Calculated properties

monoclinic WMo<sub>2</sub> in C2/m; SevenNet-l3i5 (machine-learned potential); volume of the unit cell (Z = 4): 192.6 Å³